crystal  space group  method  density ρ [g cm⁻³]  energy above the convex hull of competing phases [meV per atom]
Li2FeTiO4  Cm  r2SCAN+U  4.09  39
La2CuFeO6  R-3  r2SCAN+U  6.94  -3